Simulation summary

hexagonal YCuO2(10-10)/hexagonal InN(10-10)
functional: r2SCAN+rVV10
work of separation: 1.33 J m-2
minimum atom–atom distance between film and substrate: 2.40 Å
interface dipole Δ: 0.13 eV

cubic CoSi2(110)/rhombohedral Mo3Te4(10-11)
functional: r2SCAN+rVV10
work of separation: 1.04 J m-2
minimum atom–atom distance between film and substrate: 2.51 Å
work function of CoSi2 minus that of Mo3Te4: 0.04 eV

hexagonal AuSn(10-11)/trigonal PtS2(0001)
functional: r2SCAN+rVV10
remark: this method failed a lab check: work of separation
work of separation: 0.66 J m-2

cubic HfN(100)/tetragonal Ba2ZrO4(001)
functional: r2SCAN+rVV10
remark: this method failed a lab check: work of separation
work of separation: 0.796 J m-2

rhombohedral MnTiO3(0001)/orthorhombic OsP2(010)
functional: r2SCAN+rVV10
work of separation: 0.853 J m-2
minimum atom–atom distance between film and substrate: 2.49 Å
interface dipole Δ: -0.857 eV

cubic NaCl(100)/trigonal Pr2O3(0001)
functional: r2SCAN+rVV10
work of separation: 0.376 J m-2
minimum atom–atom distance between film and substrate: 2.40 Å
interface dipole Δ: -0.542 eV

cubic CaO(100)/tetragonal BaTiO3(110)
functional: r2SCAN+rVV10
work of separation: 0.685 J m-2
minimum atom–atom distance between film and substrate: 2.28 Å
interface dipole Δ: -0.500 eV

P-3m1 SrMg2As2(0001) on R-3m Ba2NF(10-14), fit 2
functional: r2SCAN+rVV10
work of separation: 1.10 J m-2
minimum atom–atom distance between film and substrate: 2.03 Å
interface dipole Δ: 2.01 eV

cubic Na2Se(111)/tetragonal CdSiAs2(110)
functional: r2SCAN+rVV10
work of separation: 0.28 J m-2
minimum atom–atom distance between film and substrate: 2.80 Å
interface dipole Δ: -1.18 eV

cubic Fe(110)/tetragonal CuAlTe2(110), coincidence cell 2
functional: r2SCAN+rVV10
remark: this method failed a lab check: work of separation
work of separation: 1.96 J m-2

trigonal La2O3(0001)/rhombohedral Bi2Te3(0001)
functional: r2SCAN+rVV10
work of separation: 0.29 J m-2
minimum atom–atom distance between film and substrate: 3.24 Å
interface dipole Δ: -0.02 eV

Pbcn MgTe2O5(110) on I-42d CdSiAs2(101)
functional: r2SCAN+rVV10
work of separation: 0.39 J m-2
minimum atom–atom distance between film and substrate: 2.31 Å
interface dipole Δ: -0.15 eV

R3m GeTe(11-20) on I41/amd TiO2(101)
functional: r2SCAN+rVV10
work of separation: 0.32 J m-2
minimum atom–atom distance between film and substrate: 2.00 Å
interface dipole Δ: -0.26 eV

orthorhombic TiSi(110)/cubic CaS(100)
functional: r2SCAN+rVV10
remark: this method failed a lab check: work of separation
work of separation: 0.895 J m-2

rhombohedral NaBiO3(0001)/orthorhombic InGaN2(010) [wurtzite (10-10)]
functional: r2SCAN+rVV10
work of separation: 1.14 J m-2
minimum atom–atom distance between film and substrate: 2.15 Å
interface dipole Δ: -1.13 eV

tetragonal Ta2Si(101)/tetragonal BaCu2O2(112)
functional: r2SCAN+rVV10
remark: this method failed a lab check: work of separation
work of separation: 2.75 J m-2

I4/mcm CuAl2(101) on P63/mmc MgMoN2(10-12)
functional: r2SCAN+rVV10
remark: this method failed a lab check: work of separation
work of separation: 2.74 J m-2

orthorhombic Ca2SnO4(010)/rhombohedral MoS2(0001)
functional: r2SCAN+rVV10
work of separation: 0.600 J m-2
minimum atom–atom distance between film and substrate: 3.07 Å
interface dipole Δ: -0.821 eV

I4/mcm Ta2Ni(110) on I41/amd ZrSiO4(110)
functional: r2SCAN+rVV10
remark: this method failed a lab check: work of separation
work of separation: 2.14 J m-2

Fm-3m Al(110) on Pnma BiCuS2(100), fit 3
functional: r2SCAN+rVV10
remark: this method failed a lab check: work of separation
work of separation: 1.14 J m-2

cubic CuI(111)A/trigonal CaCd2As2(0001)
functional: r2SCAN+rVV10
work of separation: 0.898 J m-2
minimum atom–atom distance between film and substrate: 2.39 Å
interface dipole Δ: 0.760 eV

TiSi2(010) [Cmcm]/orthorhombic Ag3Sn(001)
functional: r2SCAN+rVV10
work of separation: 2.14 J m-2
minimum atom–atom distance between film and substrate: 2.71 Å
work function of TiSi2 minus that of Ag3Sn: -0.424 eV

tetragonal Pt2Si(101)/cubic V(110)
functional: r2SCAN+rVV10
work of separation: 4.21 J m-2
minimum atom–atom distance between film and substrate: 2.43 Å
work function of Pt2Si minus that of V: 0.07 eV

Fm-3m Cu(111) on P-3m1 CaCd2P2(0001)
functional: r2SCAN+rVV10
remark: this method failed a lab check: work of separation
work of separation: 1.43 J m-2

cubic ZnSe(100)/tetragonal LaCuOSe(102)
functional: r2SCAN+rVV10
work of separation: 0.812 J m-2
minimum atom–atom distance between film and substrate: 1.95 Å
interface dipole Δ: 0.873 eV

monoclinic CuAl(10-1)/triclinic In4Sn3O12(001)
functional: r2SCAN+rVV10
remark: this method failed a lab check: work of separation
work of separation: 2.73 J m-2

cubic Ir(100)/orthorhombic WP2(021)
functional: r2SCAN+rVV10
work of separation: 4.05 J m-2
minimum atom–atom distance between film and substrate: 2.21 Å
work function of Ir minus that of WP2: 0.160 eV

orthorhombic Zr2Se(010)/tetragonal NbIr(101)
functional: r2SCAN+rVV10
work of separation: 3.33 J m-2
minimum atom–atom distance between film and substrate: 2.42 Å
work function of Zr2Se minus that of NbIr: -0.66 eV

cubic RuAl(100)/cubic TbAs(100)
functional: r2SCAN+rVV10
work of separation: 4.19 J m-2
minimum atom–atom distance between film and substrate: 2.54 Å
work function of RuAl minus that of TbAs: 0.638 eV

tetragonal CuBSe2(101)/orthorhombic AlInN2(100) [wurtzite (11-20)]
functional: r2SCAN+rVV10
work of separation: 1.31 J m-2
minimum atom–atom distance between film and substrate: 1.88 Å
interface dipole Δ: 0.319 eV

rhombohedral KTbS2(10-14)/hexagonal BeO(10-10)
functional: r2SCAN+rVV10
work of separation: 1.14 J m-2
minimum atom–atom distance between film and substrate: 2.25 Å
interface dipole Δ: -0.51 eV

tetragonal BaHCl(001)/cubic Ca3PN(100)
functional: r2SCAN+rVV10
work of separation: 0.493 J m-2
minimum atom–atom distance between film and substrate: 2.72 Å
interface dipole Δ: 0.842 eV